Calculated properties

formula & space group & theory & magnetic moment [μB/formula unit] \\
\hline
NaFe$_2$Ni & Cmcm & r2SCAN meta-GGA & 0.00 \\